{"compound": "Na3NbSe4", "space_group": "I-43m", "method": "r2SCAN+rVV10", "magnetic moment [μB per atom]": 0.00}
{"compound": "Cs2RuPbH6", "space_group": "Fm-3m", "method": "DFT-r2SCAN", "magnetic moment [μB per atom]": 0.00}
{"compound": "MoPt2Si3", "space_group": "Pmc21", "method": "DFT-PBE", "magnetic moment [μB per atom]": 0.00}
{"compound": "GdIrSnH2", "space_group": "P63/mmc", "method": "DFT-r2SCAN", "remark": "the magnetic order is undecided", "magnetic moment [μB per atom]": 1.47}
{"compound": "Ga2SiO5", "space_group": "P-1", "method": "PBE0", "magnetic moment [μB per atom]": 0.00}
{"compound": "CuTaO3", "space_group": "R-3c", "method": "vdW-DF-cx", "magnetic moment [μB per atom]": 0.00}
{"compound": "CdGa2I2Br6", "space_group": "P-3", "method": "rev-vdW-DF2", "magnetic moment [μB per atom]": 0.00}
{"compound": "CsTaB2O6", "space_group": "Cm", "method": "DFT-HSE06", "magnetic moment [μB per atom]": 0.00}
{"compound": "cadmium metaniobate", "space_group": "P-3", "method": "DFT-HSE06", "magnetic moment [μB per atom]": 0.00}
{"compound": "boron fluoride oxide", "space_group": "P21", "method": "r2SCAN+rVV10", "magnetic moment [μB per atom]": 0.00}
{"compound": "K2HgSiSe4", "space_group": "I-42m", "method": "r2SCAN+rVV10", "magnetic moment [μB per atom]": 0.00}
{"compound": "Rb4SrAs2", "space_group": "Pnma", "method": "r2SCAN+rVV10", "magnetic moment [μB per atom]": 0.00}
{"compound": "zinc blende silver monofluoride", "method": "DFT-r2SCAN", "magnetic moment [μB per atom]": 0.00}
{"compound": "EuIr3B2", "space_group": "P6/mmm", "method": "DFT-r2SCAN", "magnetic moment [μB per atom]": 1.13}
{"compound": "ZrTi2S6", "space_group": "C2/m", "method": "r2SCAN+D4", "magnetic moment [μB per atom]": 0.00}
{"compound": "CsLiTe", "space_group": "P-6m2", "method": "DFT-HSE06", "magnetic moment [μB per atom]": 0.00}
{"compound": "CaMg2GaN3", "space_group": "Imm2", "method": "DFT-r2SCAN", "magnetic moment [μB per atom]": 0.00}
{"compound": "TiWCuNi", "space_group": "F-43m", "system": "on the lattice of TiWMoNi", "method": "DFT-PBE", "magnetic moment [μB per atom]": 0.15}
{"compound": "Y2ScIr", "space_group": "P21/c", "method": "DFT-r2SCAN", "magnetic moment [μB per atom]": 0.08}
{"compound": "H4S3O6Cl6", "space_group": "C2", "method": "r2SCAN+D4", "magnetic moment [μB per atom]": 0.00}
{"compound": "Ac2FeCrO6", "space_group": "R-3", "method": "r2SCAN+U", "magnetic moment [μB per atom]": 0.00}
{"compound": "Na2GeSe3", "space_group": "C2/m", "method": "DFT-r2SCAN", "magnetic moment [μB per atom]": 0.00}
{"compound": "tetradymite-type Bi2TeSe2", "space_group": "R-3m", "method": "DFT-PBE", "magnetic moment [μB per atom]": 0.00}
{"compound": "ZrSnSb", "space_group": "Pnma", "method": "DFT-PBEsol", "magnetic moment [μB per atom]": 0.00}